Computed values

MgFeGa [C2/c] | r2SCAN meta-GGA | unit cell volume (Z = 24) 1104 Å³
Cs$_{2}$AuF [R-3m] | HSE06 hybrid DFT | volume of the unit cell (hexagonal axes) 449.0 Å³ | number of formula units Z 3 | volume per atom 37.42 Å³
Ni3HgSnS2 [R-3m] | r2SCAN meta-GGA | volume of the conventional unit cell (hexagonal axes, Z = 3) 346.1 Å³
Cu$_{2}$PbGeSe$_{4}$ [I-4] | PET-OMat-S (machine-learned potential) | unit-cell volume 416.7 Å³ | number of formula units Z 2
NaLi$_{3}$B$_{4}$C$_{4}$ [P-6m2] | HSEsol | volume of the unit cell 97.17 Å³ | number of formula units Z 1
HfMoO$_{5}$ [Pmc2$_{1}$] | r2SCAN meta-GGA | unit cell volume (Z = 2) 236.9 Å³
ZnCd4SeSTe3 [Cm, monoclinic] | DFT (PBEsol) | volume of the unit cell 589.9 Å³ | number of atoms in the cell 20
potassium metatitanate (K$_{2}$TiO$_{3}$) [Cmcm] | r2SCAN+rVV10 | unit cell volume 373.7 Å³ | number of atoms in the cell 24 | volume per atom 15.57 Å³